DFT results

## Ag2SnSeS2 (Cmc21), N on S's site
DD-RSH-CAM results
(1+/0) CTL above the VBM: 0.73 eV
(1+/0) CTL below the CBM: 0.62 eV
(0/1-) CTL above the VBM: 0.89 eV
(0/1-) CTL below the CBM: 0.46 eV

## Pr4Ga2O9 (P21/c), O vacancy, site 4e at 0.42 0.0 0.11
DD-RSH-CAM results
remark: further charges may be stable; 4f levels left out
(2+/1+) CTL above the VBM: 4.73 eV
(2+/1+) CTL below the CBM: 1.94 eV
(1+/0) CTL above the VBM: 5.61 eV
(1+/0) CTL below the CBM: 1.05 eV

## BaPtCl6 (No. 15), Ba vacancy (VBa)
r²SCAN+rVV10 with HSE06 band edges results
(1-/2-) CTL above the VBM: 1.71 eV
(1-/2-) CTL below the CBM: 1.39 eV

## Fe3Al2Si3 (P-1), Sb on Si's site, site 2i at 0.46 0.59 0.65
r²SCAN with HSE06 band edges results
(1+/0) CTL above the VBM: 0.42 eV
(1+/0) CTL below the CBM: 0.58 eV

## SrGa2O4 (No. 14), La atom occupying a Sr lattice site (LaSr), at (0.46, 0.74, 0.15) on a 4e lattice site
HSE06 results
(1+/0) CTL above the VBM: 4.88 eV
(1+/0) CTL below the CBM: 0.05 eV

## Ca3Al2P4 (No. 15), Al self-interstitial (Al_i)
HSE06 results
(3+/2+) CTL above the VBM: 1.04 eV
(3+/2+) CTL below the CBM: 0.89 eV
(2+/1+) CTL above the VBM: 1.29 eV
(2+/1+) CTL below the CBM: 0.64 eV
(1+/0) CTL above the VBM: 1.59 eV
(1+/0) CTL below the CBM: 0.34 eV

## ordered CuInSe0.5S1.5 (No. 5), Mg atom occupying a Cu lattice site (MgCu)
r²SCAN with HSE06 band edges results
(1+/0) CTL above the VBM: 1.08 eV
(1+/0) CTL below the CBM: 0.01 eV

## pyrite-type PtP2 (Pa-3), interstitial H
r²SCAN with HSE06 band edges results
(1+/1-) CTL above the VBM: 0.98 eV
(1+/1-) CTL below the CBM: 0.70 eV

## ordered Sr0.5Ca0.5Te0.5Se0.5 (No. 160), Li atom occupying a Sr lattice site (LiSr)
r²SCAN+rVV10 with HSE06 band edges results
remark: further charges may be stable
(0/1-) CTL above the VBM: 0.38 eV
(0/1-) CTL below the CBM: 2.04 eV

## La4Si2O7Se3 (I41/amd), Se vacancy, site 4a at 0 0.75 0.12
DD-RSH-CAM results
remark: further charges may be stable
(2+/1+) CTL above the VBM: 2.43 eV
(2+/1+) CTL below the CBM: 1.46 eV
(1+/0) CTL above the VBM: 3.17 eV
(1+/0) CTL below the CBM: 0.72 eV

## Pa3Rh3Sb4 (No. 220), Sn atom occupying a Sb lattice site (SnSb)
r²SCAN with HSE06 band edges results
(0/1-) CTL above the VBM: 0.01 eV
(0/1-) CTL below the CBM: 0.90 eV

## Ta2Pd3Se8 (No. 55), As atom occupying a Se lattice site (AsSe), at (x, y, z) = (0.03, 0.84, 0), Wyckoff 4g
HSE06 results
(0/1-) CTL above the VBM: 0.35 eV
(0/1-) CTL below the CBM: 0.89 eV

## Ba2LaNbO6 (C2/m), Mg on La's site
r²SCAN with HSE06 band edges results
(3+/2+) CTL above the VBM: 0.79 eV
(3+/2+) CTL below the CBM: 3.79 eV
(2+/1-) CTL above the VBM: 1.20 eV
(2+/1-) CTL below the CBM: 3.39 eV

## Ba2BiInSe5 (Cmc21), F on Se's site, site 4a at 0 0.5 0.91
r²SCAN+rVV10 with HSE06 band edges results
(1+/1-) CTL above the VBM: 1.48 eV
(1+/1-) CTL below the CBM: 0.30 eV

## Sb2Se3 (No. 12), Te atom occupying a Sb lattice site (TeSb), Wyckoff position 4i (0.3, 0, 0.86)
r²SCAN+rVV10 with HSE06 band edges results
remark: further charges may be stable
(1+/1-) CTL above the VBM: 0.75 eV
(1+/1-) CTL below the CBM: 0.08 eV

## LiCa2C3H (P4/mbm), H vacancy
r²SCAN with HSE06 band edges results
(1+/0) CTL above the VBM: 0.45 eV
(1+/0) CTL below the CBM: 1.54 eV
(0/1-) CTL above the VBM: 1.35 eV
(0/1-) CTL below the CBM: 0.65 eV

## Ag2CdO4 (I41/a), Ag vacancy
HSE06 results
(3+/2+) CTL above the VBM: 0.21 eV
(3+/2+) CTL below the CBM: 1.94 eV
(0/1-) CTL above the VBM: 2.04 eV
(0/1-) CTL below the CBM: 0.11 eV

## luzonite-type In0.75Ga0.25As (No. 215), Mg atom occupying an In lattice site (MgIn)
r²SCAN+rVV10 with HSE06 band edges results
(0/1-) CTL above the VBM: 0.03 eV
(0/1-) CTL below the CBM: 0.55 eV

## β-Ga2O3 (No. 12), pair made of a S atom occupying an O lattice site and an O self-interstitial (S_O–O_i)
PBE0 results
remark: S_O–O_i(+4) can rearrange into a lower defect; S_O–O_i(+4) may not be converged; S_O–O_i(+2) has rearranged away from the named sites; the host may rearrange around S_O–O_i(+4)
(4+/2+) CTL above the VBM: 0.72 eV

## α-Al2O3 (No. 167), pair made of a C atom occupying an Al lattice site and a Ge atom occupying an Al lattice site (CAl–GeAl)
r2SCAN results
remark: C_Al–Ge_Al(-3) has rearranged away from the named sites; the host may rearrange around C_Al–Ge_Al(-3); C_Al–Ge_Al(-4) can rearrange into a lower defect; C_Al–Ge_Al(-4) has rearranged away from the named sites; the host may rearrange around C_Al–Ge_Al(-4); C_Al–Ge_Al(-4) may not be converged
(3-/4-) CTL above the VBM: 5.96 eV

## Te2O3F2 (No. 2), S atom occupying a F lattice site (SF), Wyckoff position 2i (0.18, 0.46, 0.71)
HSE06 results
remark: further charges may be stable
(3+/1+) CTL above the VBM: 1.51 eV
(3+/1+) CTL below the CBM: 3.15 eV
(1+/0) CTL above the VBM: 1.66 eV
(1+/0) CTL below the CBM: 3.00 eV
(0/1-) CTL above the VBM: 1.76 eV
(0/1-) CTL below the CBM: 2.90 eV

## Pb2Ti3O8 (C2/m), N on O's site, site 4i at 0.09 0 0.4
r²SCAN+rVV10 with HSE06 band edges results
remark: further charges may be stable
(1+/1-) CTL above the VBM: 0.43 eV
(1+/1-) CTL below the CBM: 2.39 eV

## Be2Si2As3P (C2), Li on Be's site
r²SCAN with HSE06 band edges results
(0/1-) CTL above the VBM: 0.05 eV
(0/1-) CTL below the CBM: 1.56 eV

## NaBaP3O9 (No. 19), Cl atom occupying an O lattice site (ClO), at (0.01, 0.06, 0.93), Wyckoff 4a
r²SCAN with HSE06 band edges results
(1+/1-) CTL above the VBM: 4.58 eV
(1+/1-) CTL below the CBM: 2.88 eV

## 4H-SiC (No. 186), interstitial Cr atom (Cr_i)
HSE06 results
(3+/2+) CTL above the VBM: 0.47 eV
(3+/2+) CTL below the CBM: 2.67 eV
(2+/1+) CTL above the VBM: 1.15 eV
(2+/1+) CTL below the CBM: 1.99 eV
(1+/0) CTL above the VBM: 2.44 eV
(1+/0) CTL below the CBM: 0.70 eV

## Cd2ZnSe2S (Cmc21), S vacancy
HSE06 results
remark: further charges may be stable
(2+/0) CTL above the VBM: 1.03 eV
(2+/0) CTL below the CBM: 1.00 eV

## amorphous Si3N4, interstitial N, mean over sites
HSE06 results
remark: this method failed its lab check in oxides; a learned potential made the glass
(2-/3-) CTL above the VBM: 2.27 eV
(2-/3-) CTL below the CBM: 1.94 eV
(1+/1-) CTL above the VBM: 1.06 eV
(1+/1-) CTL below the CBM: 3.15 eV
(1-/3-) CTL above the VBM: 2.56 eV
(1-/3-) CTL below the CBM: 1.65 eV

## α-FeP4 (P21/c), N on P's site, site 4e at 0.35 0.11 0.15
r²SCAN with HSE06 band edges results
(1+/0) CTL above the VBM: 0.58 eV
(1+/0) CTL below the CBM: 1.46 eV
(0/1-) CTL above the VBM: 1.71 eV
(0/1-) CTL below the CBM: 0.34 eV

## α-quartz-type GaAsO4 (No. 152), interstitial H atom (H_i)
DD-RSH-CAM results
remark: further charges may be stable
(1+/0) CTL above the VBM: 6.48 eV
(1+/0) CTL below the CBM: 1.47 eV
(0/1-) CTL above the VBM: 6.77 eV
(0/1-) CTL below the CBM: 1.18 eV

## CsSb(PO4)2 (No. 147), Tm atom occupying a Sb lattice site (TmSb)
r²SCAN with HSE06 band edges results
remark: further charges may be stable; 4f levels left out
(1-/2-) CTL above the VBM: 2.59 eV
(1-/2-) CTL below the CBM: 2.65 eV

## ordered Hg0.5Zn0.5Te (No. 115), Te self-interstitial (Te_i)
HSE06 results
(1+/0) CTL above the VBM: 0.36 eV
(1+/0) CTL below the CBM: 0.61 eV

## monoclinic LaVO4, Cr atom occupying a vanadium lattice site (Cr_V)
r²SCAN with HSE06 band edges results
(1+/0) CTL above the VBM: 2.85 eV
(1+/0) CTL below the CBM: 2.30 eV
(0/1-) CTL above the VBM: 3.44 eV
(0/1-) CTL below the CBM: 1.72 eV